First-principles data

## BaTeF6 (010) surface (Fdd2, no. 43), top layer F, then F, from the bulk band edges
HSE results
CBM depth below vacuum: 2.49 eV

## AgBiP2S6 (01-1) surface (P-1, no. 2), top layer S, then S and 2 S, from the bulk band edges
HSE results
CBM depth below vacuum: 4.53 eV

## cubic double perovskite Sr2MgWO6 (100) surface, top layer MgWO4, then Sr2O2, from the bulk band edges
HSE results
CBM depth below vacuum: 2.57 eV

## potassium silver selenide KAgSe (P4/nmm, no. 129), (100)-oriented surface, 8.9 Å thick
GGA-PBEsol results
CBM depth below vacuum: 2.85 eV

## Mg2VI6 (C2/m), sheet, 1 layer
rVV10 results
CBM depth below vacuum: 3.47 eV

## InGa3PSb3 (P1), (010) surface, 8.5 Å film
r²SCAN results
CBM depth below vacuum: 3.88 eV

## SrGeO3 (P-1), (001) surface, ending in 2 Sr over half a plane of O and O, from the bulk band edges
r²SCAN results
CBM depth below vacuum: 0.75 eV

## La2Ag2SiSn (P3m1), (11-20) surface, 4.6 Å film
r²SCAN results
CBM depth below vacuum: 2.98 eV

## Bi3AsSe3 (P21/m), (001) surface, ending in BiSe over Se, from the bulk band edges
HSE results
CBM depth below vacuum: 4.40 eV

## Ba3In2(PO4)4 (010) surface (P21/c, no. 14), top layer 2 O, then O, from the bulk band edges
r²SCAN results
CBM depth below vacuum: 2.02 eV

## Ga4SiO8 (001) surface (C2/m, no. 12), 7.5 Å thick
r²SCAN+D3(BJ) results
CBM depth below vacuum: 5.29 eV

## Zn2GaPN4 (I-4), (001) surface, ending in half a plane of N over ZnP, from the bulk band edges
r²SCAN results
CBM depth below vacuum: 4.71 eV